According to r2SCAN+U, orthorhombic NiP2TeO9 (Pnma, no. 62) has an electron effective mass along [010] of 0.60 m_e, a conduction-band effective mass along a of 1.3 m_e and an electron effective mass along c of 1.8 m_e.

At the r2SCAN+rVV10 level, AgMg(110) deposited on C54-structured TiSi2(001) shows an interface separation energy of 1.95 J m-2, an adhesion work (no more than twice the surface energy of the metal) of 1.95 J m-2, a contact angle θ of 38 degrees and an interface spacing of 2.33 angstrom.

At the GFN1-xTB (tight binding) level, orthorhombic GeSi5 (C222, no. 21) (+3% biaxial strain in the (001) plane) (remark: doubtful: the gap is so narrow that the bands may be inverted) shows a reciprocal of the direction-averaged inverse hole effective mass of 0.449 m_e.

At the r2SCAN level, cubic BaNbO3 shows an interband ε_2 at 0.5 eV of 1.2, an interband ε_2 at 0.75 eV of 0.34, an interband ε_2 at 1 eV of 0.14, an interband ε_2 at 1.25 eV of 0.06, an interband ε_2 at 1.5 eV of 0.02 and an interband ε_2 at 2 eV of 0.00.

At the r2SCAN level, trigonal Hf3TaMn3Fe5 (P3m1, no. 156) shows a volume per atom of 14.4 Å3/atom.

At the r2SCAN level, hexagonal La5Sn3C (P6_3/mcm, no. 193) shows a heat of formation of -0.75 eV/atom.

At the r2SCAN + spin-orbit coupling level, free holes in kesterite Cu2ZnGeS4 (remark: The undoped crystal's own electrons and holes change the coefficient by 10 μV/K or more up to 10¹⁸ per cm³ at 900 K, and the second set's often at heavier doping and lower temperature too. Those values hang on the gap, and on giving electrons and holes the same relaxation time. r2SCAN usually makes a gap too narrow. HSE06 gives these bands a gap of 1.91 eV) shows a highest power factor normalised by the relaxation time at room temperature with a Seebeck coefficient of magnitude no less than 100 microvolts per K of 17 ×10¹⁰ W/(m K² s).

According to r2SCAN+rVV10, In2Se3 (C2/m) has an E_hull of 22 meV per atom, an E_coh of 3.33 eV/atom and a density of 5.95 g/cm3. When In2Se3 (hexagonal) is measured, the density is 5.8 g/cm³ (298 K). When In2Se3 (phase not stated) is measured, the cohesive energy is 3.05 eV per atom (heats of formation).

According to r2SCAN+U, trigonal YbFeTeO6 (P-31c, no. 163) has a density-of-states mass of conduction electrons of 6.7 m_e, a CB effective density of states at room temperature of 4.4e+20 cm^-3, a CB1–CB2 separation within the CBM spin channel of 0.00 eV, an energy separation to the opposite-spin conduction band minimum of 1.90 eV, an effective mass of a hole (m*_h) of 2.9 m_e and a hole DOS effective mass of 3.7 m_e.

At the r2SCAN level, beta-MoSi2 (at 300 K) shows a median mean free path of heat-carrying phonons of 48 nm, a median speed of heat-carrying phonons of 4.6 km s⁻¹ and a median relaxation time of heat-carrying phonons of 9.7 ps.

At the r2SCAN level, monoclinic Ca8Ga2Ge (C2/m, no. 12) shows a stiffness coefficient c46 of 1.3 GPa.

According to r2SCAN, tetragonal CeTcPH (P4/nmm, no. 129) has a resistivity × MFP, worst axis of 38.7 ×10⁻¹⁶ Ω m² and a transport spin polarization P_t of -32 %.